Calculated properties

| crystal | space group | functional | plasma frequency [eV] | rms Fermi velocity [×10⁵ m/s] | resistivity times mean free path [×10⁻¹⁶ Ω m²] | lowest plasma frequency [eV] | highest plasma frequency [eV] | resistivity times mean free path along best axis [×10⁻¹⁶ Ω m²] |
|---|---|---|---|---|---|---|---|---|
| orthorhombic Dy2RuB6 | Pbam, #55 | r2SCAN meta-GGA | 1.64 | 3.58 | 71.0 | 1.20 | 1.84 | 58.4 |
| orthorhombic Ca2Cu5Zn5 | Pmmm, #47 | r2SCAN meta-GGA | 6.64 | 8.27 | 10.0 | 5.90 | 7.88 | 7.44 |